DFT results

Task: estimate the r2SCAN result for TmNi2Ge2 in I4/mmm.
Answer: lightness (L*) 69, a* coordinate in CIELAB color space 3, CIELAB b* (+ yellow, − blue) -1 and CIELAB chroma C* 3

Q: What does r2SCAN give for intermetallic Cu₆Au₅Zn in Immm?
A: The lightness (L*) is 85, the a* coordinate in CIELAB color space is 4, the CIELAB b* (+ yellow, − blue) is 12 and the CIELAB chroma C* is 13.

Task: estimate the r2SCAN result for intermetallic TaPt₃ in P6₃/mmc.
Answer: lightness (L*) 77, a* coordinate in CIELAB color space 2, CIELAB b* (+ yellow, − blue) -5 and CIELAB chroma C* 6

Q: What does r2SCAN give for intermetallic CaY₂Ag₆ in P6/mmm?
A: The lightness (L*) is 87, the a* coordinate in CIELAB color space is 0.00, the CIELAB b* (+ yellow, − blue) is 8 and the CIELAB chroma C* is 8.

Task: estimate the r2SCAN result for ordered Zr₀.₅Ti₀.₅As₀.₅P₀.₅ in P6₃mc.
Answer: lightness (L*) 75, a* coordinate in CIELAB color space 0.00, CIELAB b* (+ yellow, − blue) 3 and CIELAB chroma C* 3

Task: estimate the r2SCAN+rVV10 result for LaTe3 in Cmcm.
Answer: lightness (L*) 72, a* coordinate in CIELAB color space 14, CIELAB b* (+ yellow, − blue) 20 and CIELAB chroma C* 25

Q: What does r2SCAN+rVV10 give for thallium nickel sulfide (TlNiS) in P2₁/c?
A: The lightness (L*) is 73, the a* coordinate in CIELAB color space is -3, the CIELAB b* (+ yellow, − blue) is 2 and the CIELAB chroma C* is 3.

Task: estimate the r2SCAN result for intermetallic Ca₂Rh in C2/m.
Answer: lightness (L*) 75, a* coordinate in CIELAB color space 1, CIELAB b* (+ yellow, − blue) 3 and CIELAB chroma C* 3

Task: estimate the r2SCAN result for strontium calcium copper germanide (SrCaCuGe₃) in Fmmm.
Answer: lightness (L*) 73, a* coordinate in CIELAB color space -1, CIELAB b* (+ yellow, − blue) -2 and CIELAB chroma C* 2

Q: What does r2SCAN give for alpha-Nb₂C in Pnma?
A: The lightness (L*) is 77, the a* coordinate in CIELAB color space is 0.00, the CIELAB b* (+ yellow, − blue) is 2 and the CIELAB chroma C* is 2.

Q: What does r2SCAN give for scandium germanide (Sc₂Ge₅) in Pmmn?
A: The lightness (L*) is 82, the a* coordinate in CIELAB color space is 3, the CIELAB b* (+ yellow, − blue) is 4 and the CIELAB chroma C* is 5.

Task: estimate the r2SCAN result for lithium silver germanide (Li₄AgGe) in Cmcm.
Answer: lightness (L*) 77, a* coordinate in CIELAB color space 2, CIELAB b* (+ yellow, − blue) 6 and CIELAB chroma C* 6

Task: estimate the r2SCAN result for intermetallic ScSn in I4₁/amd.
Answer: lightness (L*) 78, a* coordinate in CIELAB color space 0.00, CIELAB b* (+ yellow, − blue) -2 and CIELAB chroma C* 2

Q: What does r2SCAN give for intermetallic Ca₂Au₂Al₃ in C2/m?
A: The lightness (L*) is 81, the a* coordinate in CIELAB color space is 2, the CIELAB b* (+ yellow, − blue) is -1 and the CIELAB chroma C* is 2.

Task: estimate the r2SCAN+rVV10 result for Cl1 Cs2 Se2 in C2/m.
Answer: lightness (L*) 44, a* coordinate in CIELAB color space 3, CIELAB b* (+ yellow, − blue) -8 and CIELAB chroma C* 9

Task: estimate the r2SCAN result for manganese hafnium nitride (MnHfN₂) in I4₁/amd.
Answer: lightness (L*) 50, a* coordinate in CIELAB color space 7, CIELAB b* (+ yellow, − blue) -8 and CIELAB chroma C* 11

Q: What does r2SCAN give for Zr4Cu3 in I4/mmm?
A: The lightness (L*) is 81, the a* coordinate in CIELAB color space is -2, the CIELAB b* (+ yellow, − blue) is 0.00 and the CIELAB chroma C* is 2.

Q: What does r2SCAN+rVV10 give for intermetallic LaInSnBi in Pmmm?
A: The lightness (L*) is 85, the a* coordinate in CIELAB color space is 1, the CIELAB b* (+ yellow, − blue) is 5 and the CIELAB chroma C* is 5.

Q: What does r2SCAN give for intermetallic Ba₂Au₇Al₁₂ in P-6?
A: The lightness (L*) is 82, the a* coordinate in CIELAB color space is 1, the CIELAB b* (+ yellow, − blue) is 0.00 and the CIELAB chroma C* is 1.

Task: estimate the r2SCAN result for Hf2AgAu in P4mm.
Answer: lightness (L*) 77, a* coordinate in CIELAB color space 0.00, CIELAB b* (+ yellow, − blue) -6 and CIELAB chroma C* 6

Task: estimate the r2SCAN result for intermetallic Ti₂AgZn in P4mm.
Answer: lightness (L*) 82, a* coordinate in CIELAB color space -1, CIELAB b* (+ yellow, − blue) 3 and CIELAB chroma C* 3

Task: estimate the r2SCAN+rVV10 result for scandium tin telluride (ScSnTe) in P4/nmm.
Answer: lightness (L*) 73, a* coordinate in CIELAB color space -1, CIELAB b* (+ yellow, − blue) -6 and CIELAB chroma C* 6

Task: estimate the r2SCAN result for LaYPt4 in F-43m.
Answer: lightness (L*) 82, a* coordinate in CIELAB color space -2, CIELAB b* (+ yellow, − blue) 6 and CIELAB chroma C* 7

Task: estimate the r2SCAN result for intermetallic ZnAl₆ in Cmcm.
Answer: lightness (L*) 96, a* coordinate in CIELAB color space 0.00, CIELAB b* (+ yellow, − blue) 0.00 and CIELAB chroma C* 0.00